First-principles data

r2SCAN+rVV10 gives CdLiAsO₄ in No. 62 a unit cell volume of 343.6 Å³, a number of atoms in the cell of 28 and a volume per atom of 12.27 Å³.

HSE06 gives Ti8Sn16O47S in Amm2 a unit cell volume (Z = 2) of 1676 Å³.

PBEsol gives LaAs in No. 221 a conventional cell volume of 50.20 Å³, a number of atoms in the cell of 2 and a volume per atom of 25.10 Å³.

PBEsol predicts that W₈TaZr in No. 2 has a cell volume (Z = 1) of 162.4 Å³.

r2SCAN+rVV10 gives face-centered cubic Rh a unit-cell volume of 54.32 Å³ and a number of atoms in the cell of 4.

r2SCAN gives PbAuCa₂ in No. 123 a unit cell volume of 211.7 Å³ and a number of atoms in the cell of 8.

PBEsol predicts that Cr2P in Fm-3m has a volume of the conventional unit cell of 156.2 Å³ and a number of formula units Z of 4.

PBEsol predicts that Ir₄RuSi₅ in No. 65 has a cell volume V (20 atoms) of 259.8 Å³ and a volume per atom of 12.99 Å³.

vdW-DF3-opt2 gives Ni₂TiHfGe₂ in No. 160 a volume of the conventional unit cell (hexagonal axes) of 280.9 Å³, a number of formula units Z of 3 and a volume per atom of 15.61 Å³.

HSE06 gives ordered Mn₃In₀.₅Ga₀.₅C in No. 225 a cell volume V (40 atoms) of 589.7 Å³.

r2SCAN predicts that BaSr3Zn8Al2Sn6 in Fmm2 has a cell volume V (80 atoms) of 1882 Å³.

PBEsol predicts that Rb₆ICl₅ in No. 189 has a conventional cell volume (12 atoms) of 445.6 Å³ and a volume per atom of 37.13 Å³.

r2SCAN gives RuCuBaAs₂ in No. 119 a unit cell volume of 213.6 Å³ and a number of atoms in the cell of 10.

SevenNet-0+D3(BJ) (machine-learned potential) gives ordered GaTe₀.₅Se₀.₅ in No. 187 a unit cell volume (8 atoms) of 217.1 Å³.

r2SCAN gives Zr₂Nd₂O₅S₂ in No. 139 a unit cell volume (Z = 2) of 385.0 Å³.

rev-vdW-DF2 gives Al₉Mo₂Nb in No. 69 a unit cell volume of 735.5 Å³ and a number of atoms in the cell of 48.

HSE06 gives orthorhombic SrPbO3 in Pnma a conventional cell volume (20 atoms) of 290.2 Å³ and a volume per atom of 14.51 Å³.

PBEsol predicts that BiInAu₂ in No. 187 has a cell volume of 94.12 Å³, a number of atoms in the cell of 4 and a volume per atom of 23.53 Å³.

HSEsol gives TlCsSe₂ in No. 119 a volume of the unit cell (8 atoms) of 263.5 Å³.

r2SCAN+rVV10 predicts that Ti₃ScSb₄ in No. 166 has a unit cell volume (hexagonal axes) of 542.9 Å³ and a number of formula units Z of 3.

PET-OMAD-S (machine-learned potential) predicts that CuAg3Ge2S6 in P1 has a cell volume (12 atoms) of 247.0 Å³.

PBEsol predicts that Ba2TiHfO6 in Fm-3m has a cell volume of 533.9 Å³ and a number of atoms in the cell of 40.

PBEsol predicts that BaPt2Al2 in P4/nmm has a unit-cell volume of 204.6 Å³ and a number of formula units Z of 2.

GFN1-xTB (tight binding) predicts that Al₂InPAs₂ in No. 44 has a conventional cell volume of 274.1 Å³, a number of atoms in the cell of 12 and a volume per atom of 22.84 Å³.